{"formula": "As1 Be1 Ge1 P1", "sg": "Cc, monoclinic", "xc": "r2SCAN", "C_V at 50 K [J/(mol K)]": 14.4, "C_V at 100 K [J/(mol K)]": 38.0, "C_V at 200 K [J/(mol K)]": 67.6, "C_V at 298 K [J/(mol K)]": 81.6, "C_V at 600 K [J/(mol K)]": 94.4, "C_V at 1000 K [J/(mol K)]": 98.0}
{"formula": "parawollastonite (CaSiO₃)", "sg": "P2₁/c, monoclinic", "xc": "r2SCAN", "C_V at 50 K [J/(mol K)]": 10.0, "C_V at 100 K [J/(mol K)]": 33.0, "C_V at 200 K [J/(mol K)]": 66.0, "C_V at 298 K [J/(mol K)]": 85.0, "C_V at 600 K [J/(mol K)]": 110.0, "C_V at 1000 K [J/(mol K)]": 118.5, "expt.": "CaSiO3 (wollastonite, P-1): heat capacity 86.5 J/(mol K) (292 to 324 K, mean over range)"}